DFT-r2SCAN gives HfCuSiAs (space group P4/nmm, #129) an Ead of H using r²SCAN of -0.72 eV, an adsorption energy of CH3 calculated with the r²SCAN functional of 0.21 eV and a r2SCAN adsorption energy of H relative to that of CH3 of -0.93 eV.